First-principles data

Q: What does DFT-r2SCAN give for scheelite-type ReRbO₄?
A: The average Rb Bader charge is 0.91 e, the average Re Bader charge is 2.94 e and the average O Bader charge is -0.96 e.

Task: estimate the r²SCAN+rVV10 result for PtSn(NH3)4Cl6 (space group Cmce).
Answer: average Pt Bader charge 0.74 e, average Sn Bader charge 2.14 e, average N Bader charge -1.08 e, average H Bader charge 0.44 e and average Cl Bader charge -0.64 e

Q: What does DFT-r2SCAN give for rubidium sodium aluminum hydride (Rb₂NaAlH₆) (space group Fm3̄m, no. 225)?
A: The average Rb Bader charge is 0.78 e, the average Na Bader charge is 0.84 e, the average Al Bader charge is 2.33 e and the average H Bader charge is -0.79 e.

Q: What does DFT-r2SCAN give for silver gallium sulfide (AgGa₂S₄) (space group P4̄2m, no. 111)?
A: The average Ag Bader charge is 0.50 e, the average Ga Bader charge is 1.31 e and the average S Bader charge is -0.78 e.

Task: estimate the DFT-r2SCAN result for intermetallic SrPt₃Al₂ (space group P6/mmm, no. 191).
Answer: average Sr Bader charge 1.43 e, average Pt Bader charge -1.79 e and average Al Bader charge 1.97 e

Task: estimate the DFT-r2SCAN result for magnesium titanium tin carbide (MgTi₄SnC₂) (space group P6̄m2, no. 187).
Answer: average Mg Bader charge 1.01 e, average Ti Bader charge 1.05 e and average Sn Bader charge -0.87 e

Q: What does r²SCAN+rVV10 give for Ba2Rh2SnSi (space group P4mm)?
A: The average Ba Bader charge is 0.98 e, the average Rh Bader charge is -0.90 e, the average Sn Bader charge is -0.31 e and the average Si Bader charge is 0.16 e.

Q: What does DFT-r2SCAN give for ordered ZrPtCuIn₀.₅Al₀.₅ (space group P4̄m2, no. 115)?
A: The average Zr Bader charge is 1.67 e, the average Pt Bader charge is -2.11 e, the average Cu Bader charge is -0.47 e, the average In Bader charge is 0.26 e and the average Al Bader charge is 1.56 e.

Q: What does r²SCAN+rVV10 give for InSbS₄ (space group P2/m, no. 10)?
A: The average In Bader charge is 1.43 e, the average Sb Bader charge is 1.70 e and the average S Bader charge is -0.78 e.

Q: What does DFT-r2SCAN give for lanthanum palladium aluminum germanide (LaPdAl₂Ge) (space group I4mm, no. 107)?
A: The average La Bader charge is 1.48 e, the average Pd Bader charge is -2.71 e, the average Al Bader charge is 1.44 e and the average Ge Bader charge is -1.65 e.

Q: What does r²SCAN+rVV10 give for Sr₂TeCl₂ (space group P3̄m1, no. 164)?
A: The average Sr Bader charge is 1.57 e, the average Te Bader charge is -1.45 e and the average Cl Bader charge is -0.85 e.

Task: estimate the DFT-r2SCAN result for strontium platinum phosphide (SrPt₄P₆) (space group C2/c, no. 15).
Answer: average Sr Bader charge 1.45 e, average Pt Bader charge -0.37 e and average P Bader charge 0.01 e

Q: What does DFT-r2SCAN give for La₅Si₂BO₁₃ (space group Pm, no. 6)?
A: The average La Bader charge is 2.21 e, the average Si Bader charge is 3.30 e, the average B Bader charge is 2.41 e and the average O Bader charge is -1.54 e.

Task: estimate the r²SCAN+U result for praseodymium molybdenum oxide (Pr₃MoO₇) (space group P2₁2₁2₁, no. 19).
Answer: average Pr Bader charge 2.22 e, average Mo Bader charge 2.64 e and average O Bader charge -1.33 e

Task: estimate the r²SCAN+rVV10 result for ordered Rb₂Te₀.₈Se₀.₂ (space group I4/m, no. 87).
Answer: average Rb Bader charge 0.76 e, average Te Bader charge -1.51 e and average Se Bader charge -1.54 e

Task: estimate the r²SCAN+rVV10 result for RbCaBi (space group P4/nmm).
Answer: average Rb Bader charge 0.73 e, average Ca Bader charge 1.35 e and average Bi Bader charge -2.07 e

Q: What does DFT-r2SCAN give for intermetallic MgAg₂Ga (space group Fm3̄m, no. 225)?
A: The average Mg Bader charge is 1.60 e, the average Ag Bader charge is -0.76 e and the average Ga Bader charge is -0.09 e.

Task: estimate the r²SCAN+rVV10 result for C16H21N3 (space group Cc).
Answer: average C Bader charge 0.18 e, average H Bader charge 0.04 e and average N Bader charge -1.23 e

Q: What does DFT-r2SCAN give for intermetallic Sc₄CoRh₃ (space group Pmmm, no. 47)?
A: The average Sc Bader charge is 1.54 e, the average Co Bader charge is -1.22 e and the average Rh Bader charge is -1.64 e.

Q: What does DFT-r2SCAN give for titanium niobium vanadium boride (Ti₂NbV₂B₆) (space group Cmmm, no. 65)?
A: The average Ti Bader charge is 1.43 e, the average Nb Bader charge is 1.46 e, the average V Bader charge is 0.96 e and the average B Bader charge is -1.04 e.

Q: What does r²SCAN+rVV10 give for cesium lithium europium chloride (Cs₂LiEuCl₆) (space group Fm3̄m, no. 225)?
A: The average Cs Bader charge is 0.88 e, the average Li Bader charge is 0.92 e, the average Eu Bader charge is 1.98 e and the average Cl Bader charge is -0.78 e.

Q: What does DFT-r2SCAN give for ordered ZrCuGe₀.₅Si₀.₅As (space group P4̄m2, no. 115)?
A: The average Zr Bader charge is 1.60 e, the average Cu Bader charge is 0.11 e, the average Ge Bader charge is -0.71 e, the average Si Bader charge is -0.53 e and the average As Bader charge is -1.10 e.

Task: estimate the DFT-r2SCAN result for intermetallic VAu₆Zn (space group P4/mmm, no. 123).
Answer: average V Bader charge 1.22 e, average Au Bader charge -0.32 e and average Zn Bader charge 0.69 e

Q: What does r²SCAN+U give for cryolite-type CrNa₃F₆?
A: The average Na Bader charge is 0.91 e, the average Cr Bader charge is 2.05 e and the average F Bader charge is -0.79 e.